First-principles data

La₅Co₂B₆ (lanthanum cobalt boride) (R3̄m, No. 166) by r²SCAN => Drude plasma energy ħΩ_p 2.34 eV, r.m.s. Fermi speed 2.91 ×10⁵ m/s, electrical resistivity times electron MFP 27.7 ×10⁻¹⁶ Ω m², lowest plasma frequency ω_p 1.44 eV, maximum plasma frequency 2.67 eV, ρ × λ (best axis) 21.4 ×10⁻¹⁶ Ω m²
Ni5ZnSb (P4/mmm) by r²SCAN => Drude plasma energy ħΩ_p 3.16 eV, r.m.s. Fermi speed 2.66 ×10⁵ m/s, electrical resistivity times electron MFP 18.1 ×10⁻¹⁶ Ω m², lowest plasma frequency ω_p 3.12 eV, maximum plasma frequency 3.18 eV, ρ × λ (best axis) 16.3 ×10⁻¹⁶ Ω m²
Mo2FeGaN (P4/mmm) by r²SCAN => Drude plasma energy ħΩ_p 4.50 eV, r.m.s. Fermi speed 4.54 ×10⁵ m/s, electrical resistivity times electron MFP 11.7 ×10⁻¹⁶ Ω m², lowest plasma frequency ω_p 3.24 eV, maximum plasma frequency 5.01 eV, ρ × λ (best axis) 9.64 ×10⁻¹⁶ Ω m²
Li₄AlIrO₆ (lithium aluminum iridium oxide) (C2, No. 5) by r²SCAN => Drude plasma energy ħΩ_p 0.57 eV, r.m.s. Fermi speed 1.15 ×10⁵ m/s, electrical resistivity times electron MFP 186 ×10⁻¹⁶ Ω m², lowest plasma frequency ω_p 0.35 eV, maximum plasma frequency 0.77 eV, ρ × λ (best axis) 109 ×10⁻¹⁶ Ω m²
MgAg5Ga (P4/mmm) by r²SCAN => Drude plasma energy ħΩ_p 7.73 eV, r.m.s. Fermi speed 11.8 ×10⁵ m/s, electrical resistivity times electron MFP 10.2 ×10⁻¹⁶ Ω m², lowest plasma frequency ω_p 7.49 eV, maximum plasma frequency 7.84 eV, ρ × λ (best axis) 9.82 ×10⁻¹⁶ Ω m²
Ba3Au3In8 (Immm) by r²SCAN => Drude plasma energy ħΩ_p 3.10 eV, r.m.s. Fermi speed 5.00 ×10⁵ m/s, electrical resistivity times electron MFP 28.0 ×10⁻¹⁶ Ω m², lowest plasma frequency ω_p 2.94 eV, maximum plasma frequency 3.21 eV, ρ × λ (best axis) 26.5 ×10⁻¹⁶ Ω m²
intermetallic CeAgAl₃ (I4mm, No. 107) by r²SCAN => Drude plasma energy ħΩ_p 3.28 eV, r.m.s. Fermi speed 5.55 ×10⁵ m/s, electrical resistivity times electron MFP 26.2 ×10⁻¹⁶ Ω m², lowest plasma frequency ω_p 3.12 eV, maximum plasma frequency 3.36 eV, ρ × λ (best axis) 25.3 ×10⁻¹⁶ Ω m²
CoRuRh2Ir4 (P2/m) by r²SCAN => Drude plasma energy ħΩ_p 5.62 eV, r.m.s. Fermi speed 4.05 ×10⁵ m/s, electrical resistivity times electron MFP 7.11 ×10⁻¹⁶ Ω m², lowest plasma frequency ω_p 4.15 eV, maximum plasma frequency 7.25 eV, ρ × λ (best axis) 4.64 ×10⁻¹⁶ Ω m²
LaYMn₄Ge₄ (lanthanum yttrium manganese germanide) (P4/mmm, No. 123) by r²SCAN => Drude plasma energy ħΩ_p 1.76 eV, r.m.s. Fermi speed 1.99 ×10⁵ m/s, electrical resistivity times electron MFP 35.9 ×10⁻¹⁶ Ω m², lowest plasma frequency ω_p 1.76 eV, maximum plasma frequency 1.77 eV, ρ × λ (best axis) 33.8 ×10⁻¹⁶ Ω m²
Y₂NiFeO₆ (yttrium nickel iron oxide) (P2₁/c, No. 14) by r2SCAN+U => Drude plasma energy ħΩ_p 2.02 eV, r.m.s. Fermi speed 3.73 ×10⁵ m/s, electrical resistivity times electron MFP 46.0 ×10⁻¹⁶ Ω m², lowest plasma frequency ω_p 1.66 eV, maximum plasma frequency 2.48 eV, ρ × λ (best axis) 31.4 ×10⁻¹⁶ Ω m²
MnCmOTe2 (C2/m) by r²SCAN => Drude plasma energy ħΩ_p 2.28 eV, r.m.s. Fermi speed 4.56 ×10⁵ m/s, electrical resistivity times electron MFP 46.1 ×10⁻¹⁶ Ω m², lowest plasma frequency ω_p 1.72 eV, maximum plasma frequency 2.81 eV, ρ × λ (best axis) 32.7 ×10⁻¹⁶ Ω m²
CaAu2GaGe (P4/nmm) by r²SCAN => Drude plasma energy ħΩ_p 5.61 eV, r.m.s. Fermi speed 8.02 ×10⁵ m/s, electrical resistivity times electron MFP 13.1 ×10⁻¹⁶ Ω m², lowest plasma frequency ω_p 5.51 eV, maximum plasma frequency 5.67 eV, ρ × λ (best axis) 12.2 ×10⁻¹⁶ Ω m²